First-principles data

Ag2InGaS4 (space group I-4)
functional: r2SCAN
high-frequency dielectric constant ε_∞ (r2SCAN): 6.39

BaSrMgWN4 (space group P2_1/m)
functional: r2SCAN
high-frequency dielectric constant ε_∞ (r2SCAN): 5.29

LiAl2AsS2 (space group I-4m2)
functional: r2SCAN
high-frequency dielectric constant ε_∞ (r2SCAN): 5.08

BaIn2Te4 (space group Cccm)
functional: r2SCAN
high-frequency dielectric constant ε_∞ (r2SCAN): 7.47